Calculated properties

Task: estimate the AM05 result for cobalt disilicide (space group Cmce).
Answer: unit cell volume 290.5 Å³, number of atoms in the cell 24 and volume per atom 12.10 Å³

Task: estimate the HISS result for Li4PtO4 (space group I4/m) (remark: doubtful: it relaxed to a cell whose proportions differ from the given one's by over 8%).
Answer: unit cell volume 183.3 Å³ and number of formula units Z 2

Task: estimate the r2SCAN result for BaYCuSe3 (space group P21/m).
Answer: volume of the conventional unit cell 327.3 Å³ and number of atoms in the cell 12

Q: What does PET-MAD-S 1.6 (machine-learned potential) give for Hf<sub>4</sub>ScGaN<sub>2</sub> (space group P-6m2)?
A: The unit-cell volume is 133.2 Å³ and the number of formula units Z is 1.

Q: What does PBEsol give for Mg<sub>2</sub>Ge<sub>2</sub>N<sub>3</sub>Cl<sub>3</sub> (space group R3)?
A: The unit cell volume (hexagonal axes, 30 atoms) is 451.7 Å³.

Task: estimate the SOGGA result for LaZn<sub>3</sub>Si (space group Fmm2).
Answer: volume of the conventional unit cell (20 atoms) 359.5 Å³

Q: What does HSE06 give for sodium hexafluorotantalate (space group Fm-3m)?
A: The unit cell volume is 595.4 Å³, the number of formula units Z is 4 and the volume per atom is 18.61 Å³.

Q: What does HSE06+D3 give for LiNb3O8 (space group P21/c)?
A: The unit cell volume (Z = 4) is 530.9 Å³.

Q: What does r2SCAN give for Y2Fe5Ni3B2 (space group P6mm)?
A: The cell volume V is 154.7 Å³ and the number of atoms in the cell is 12.

Task: estimate the PBEsol result for TiZrW<sub>2</sub>C<sub>4</sub> (space group P2/m).
Answer: cell volume V 85.36 Å³ and number of formula units Z 1

Q: What does r2SCAN give for half-Heusler ScPdSb (space group F-43m)?
A: The cell volume (12 atoms) is 255.8 Å³.

Q: What does r2SCAN+rVV10 give for Ru<sub>2</sub>AgP<sub>3</sub> (space group Cmc2<sub>1</sub>)?
A: The cell volume (Z = 16) is 1418 Å³.

Task: estimate the SevenNet-0 (machine-learned potential) result for Al2S3 (space group Cm).
Answer: volume of the conventional unit cell 493.5 Å³, number of atoms in the cell 20 and volume per atom 24.68 Å³

Task: estimate the r2SCAN result for ZnAu<sub>2</sub>SiO<sub>4</sub> (space group P4<sub>2</sub>/nnm).
Answer: cell volume (16 atoms) 223.5 Å³ and volume per atom 13.97 Å³

Q: What does SevenNet-0 (machine-learned potential) give for MgAgBi (space group P63mc)?
A: The cell volume (Z = 2) is 153.8 Å³.

Q: What does r2SCAN give for Cu<sub>2</sub>Ag<sub>3</sub>PdSn<sub>2</sub> (space group Pm)?
A: The unit cell volume is 134.1 Å³ and the number of atoms in the cell is 8.

Task: estimate the r2SCAN+rVV10 result for CsRbTe<sub>2</sub> (space group Pmc2<sub>1</sub>).
Answer: cell volume V 331.5 Å³ and number of formula units Z 2

Task: estimate the LDA result for RuRhAl<sub>2</sub> (space group Fm-3m).
Answer: cell volume (16 atoms) 205.8 Å³ and volume per atom 12.86 Å³

Task: estimate the r2SCAN result for PdAu (space group Cm).
Answer: conventional cell volume (16 atoms) 259.3 Å³

Task: estimate the LDA result for B2 cobalt aluminide (space group Pm-3m).
Answer: unit cell volume 21.67 Å³, number of atoms in the cell 2 and volume per atom 10.84 Å³

Q: What does PBEsol give for Ag<sub>3</sub>InGa<sub>2</sub>Se<sub>6</sub> (space group C2/m)?
A: The volume of the unit cell (Z = 2) is 487.9 Å³ and the volume per atom is 20.33 Å³.

Q: What does PBEsol give for barium manganite (space group P6<sub>3</sub>mc)?
A: The cell volume V (10 atoms) is 134.0 Å³.

Q: What does PET-OMAD-S (machine-learned potential) give for Ga<sub>2</sub>InP<sub>3</sub> (space group P3m1)?
A: The unit cell volume is 131.1 Å³ and the number of atoms in the cell is 6.

Q: What does r2SCAN give for SnPbGe<sub>10</sub> (space group Cm)?
A: The volume of the conventional unit cell is 607.0 Å³ and the number of atoms in the cell is 24.